First-principles data

## CrSb$_{2}$Se$_{4}$ (C2/m)
r2SCAN+rVV10 results
convex hull distance ΔE$_{hull}$: 83 meV per atom
crystal binding energy relative to isolated atoms: 3.28 eV per atom
N(E$_{F}$): 0.19 per eV per atom
unrenormalised electronic heat capacity coefficient: 3.22 mJ/(mol K²)
D$_{calc}$: 5.69 g/cm^3
energy of formation including the spin-orbit interaction: -0.398 eV per atom